Calculated properties

- Sc3CrO6 in R-3: LAK unit cell volume (hexagonal axes, Z = 6) 696.6 Å³
- TlAuSe$_{3}$ in C2/c: r2SCAN+rVV10 unit cell volume (20 atoms) 541.4 Å³, volume per atom 27.07 Å³
- InGa$_{3}$Al$_{2}$P$_{6}$ in P3m1: PBEsol unit cell volume 252.7 Å³, number of formula units Z 1
- ordered ZrI$_{0.5}$Br$_{1.5}$ in Pm: r2SCAN+rVV10 unit cell volume 331.2 Å³, number of atoms in the cell 12
- Ba$_{3}$SrGa$_{4}$Si$_{4}$ in P$\bar{6}$m2: PBEsol unit cell volume (12 atoms) 302.6 Å³
- ordered Mg$_{0.75}$Hg$_{0.25}$S in Pmm2: PET-OMat-S (machine-learned potential) unit cell volume (8 atoms) 191.9 Å³
- WHfS$_{4}$ in P$\bar{6}$m2: PBE+D3(BJ) unit cell volume (6 atoms) 115.3 Å³
- Cd$_{2}$SnGeP$_{4}$ in P1: SG4 unit cell volume 377.1 Å³, number of formula units Z 2, volume per atom 23.57 Å³
- ordered Hf$_{0.5}$Ti$_{0.5}$B$_{2}$ in P6/mmm: HSE06 unit cell volume (6 atoms) 54.79 Å³
- La$_{2}$AgGa$_{10}$ in C2/m: r2SCAN unit cell volume (Z = 2) 520.0 Å³
- FeSi$_{4}$P$_{4}$ in P1: r2SCAN unit cell volume (9 atoms) 143.0 Å³
- TlAlS$_{2}$ in I4/mcm: HSE06 unit cell volume 404.0 Å³, number of formula units Z 4
- Fe$_{5}$Co$_{6}$Si in Immm: r2SCAN unit cell volume 271.0 Å³, number of atoms in the cell 24
- YPb$_{3}$ in Pm$\bar{3}$m: mBEEF unit cell volume (4 atoms) 113.3 Å³, volume per atom 28.33 Å³
- NaPbInCl$_{4}$ in P2$_{1}$/m: r2SCAN+rVV10 unit cell volume (Z = 2) 401.0 Å³, volume per atom 28.64 Å³
- Yb$_{4}$Sb$_{2}$O in I4/mmm: MACE-MPA-0 (machine-learned potential) unit cell volume 349.1 Å³, number of formula units Z 2
- Cu2MoO5 in I41/a: r2SCAN unit cell volume (32 atoms) 374.7 Å³
- Ga$_{6}$N$_{3}$PAs$_{2}$ in P3m1: PBEsol unit cell volume (24 atoms) 389.3 Å³
- CaRhAu in Imma: r2SCAN unit cell volume (12 atoms) 230.3 Å³
- ZnMn$_{2}$O$_{4}$ in Imma: PET-OMat-S (machine-learned potential) unit cell volume (28 atoms) 317.7 Å³, volume per atom 11.35 Å³
- KAg$_{3}$O$_{2}$ in P$\bar{3}$m1: PBE unit cell volume (6 atoms) 143.6 Å³
- Rb$_{2}$K$_{2}$V$_{2}$O$_{7}$ in C2/m: r2SCAN unit cell volume (Z = 2) 482.8 Å³
- NaAgMgTe$_{2}$ in Pmc2$_{1}$: r2SCAN+rVV10 unit cell volume 285.6 Å³, number of formula units Z 2, volume per atom 28.56 Å³
- SrMgSi in Pnma: r2SCAN unit cell volume 303.4 Å³, number of formula units Z 4, volume per atom 25.28 Å³
- stannite-type Cu$_{2}$ZnSnSe$_{4}$: r2SCAN unit cell volume (16 atoms) 369.6 Å³
- MoNbCo$_{6}$ in P4/mmm: r2SCAN unit cell volume (8 atoms) 91.55 Å³
- InGa4Sb5 in Imm2: PET-OMAD-S (machine-learned potential) unit cell volume 593.3 Å³, number of formula units Z 2
- ordered Os$_{2}$Si$_{1.5}$Ge$_{1.5}$ in C222: PBEsol unit cell volume 585.6 Å³, number of atoms in the cell 40
- zinc-blende AlP in F$\bar{4}$3m: LDA unit cell volume 160.0 Å³, number of atoms in the cell 8
- Mg$_{3}$SiS$_{2}$F$_{6}$ in P$\bar{3}$m1: SevenNet-l3i5+D3(BJ) (machine-learned potential) unit cell volume 148.0 Å³, number of formula units Z 1
- Si$_{2}$CSn in Pmn2$_{1}$: PBE+D3(BJ) unit cell volume 142.7 Å³, number of atoms in the cell 8
- tetragonal YMn₄C₃ in P4/mmm, tetragonal: r2SCAN unit cell volume 88.00 Å³, number of atoms in the cell 8, volume per atom 11.00 Å³